Computed values

Within r2SCAN meta-GGA, AuSnAs2 in C2/m is found to have a volume of the conventional unit cell of 180.3 Å³ and a number of atoms in the cell of 8.
Cr23C6 in Fm-3m was studied in rev-vdW-DF2, where its volume of the conventional unit cell (Z = 4) equals 1155 Å³ and its volume per atom equals 9.960 Å³.
Within r²SCAN+rVV10, KCu3Te3 in C2/m is found to have a unit cell volume of 737.2 Å³ and a number of atoms in the cell of 28.
CdHg3SeS3 in R3m was studied in mBEEF, where its cell volume (hexagonal axes) equals 646.3 Å³ and its number of formula units Z equals 3.